First-principles data

With v2-sregTM, we obtain for Ca2Ni3Au (R-3m) a density of states within about 0.2 eV of the Fermi level of 0.826 states/eV per atom.